Zr3HfO8 [I-42m, no. 121]
functional: crystal optics for second-harmonic generation (r2SCAN's bands, shifted to HSE06's gap)
short-wavelength phase-matching limit of the SHG output: 301 nm
birefringence value (Δn) at λ = 1064 nm: 0.113
walk-off angle along the optimal phase-matching direction at 1064 nm: 3.0 deg

Os4Cr3ScHg6Ba2O24 [R-3, no. 148]
functional: r2SCAN+rVV10
modulus of rigidity (G): 77 GPa
modulus of elasticity in tension: 205 GPa